Simulation summary

| formula | symmetry | case | method | remark | result |
|---|---|---|---|---|---|
| Zn5S2Se3 | Cm | Fe substituting for Zn (site 3 of 3), 1 in 15 | r2SCAN+rVV10 | - | net spin moment of the cell 4 μB; largest spin moment on one atom 3.377 μB |
| D022 VNi3 | I4/mmm | - | r2SCAN meta-GGA | without LO-TO splitting | highest zone-center phonon 278 cm-1 |
| cubic CaS(100)/PbFCl-type LaSF(101) heterojunction, fit 3 | - | - | r2SCAN+rVV10 with HSE06 band edges | - | valence offset (film less substrate) 0.363 eV; conduction offset (film less substrate) 1.41 eV |
| HgBeS<sub>2</sub> | I-42d | free carriers (electrons) | r2SCAN+SOC | - | highest power factor over relaxation time (300 K) 2.0 ×10¹⁰ W/(m K² s); highest power factor over relaxation time (600 K) 5.4 ×10¹⁰ W/(m K² s); highest power factor over relaxation time (900 K) 13 ×10¹⁰ W/(m K² s) |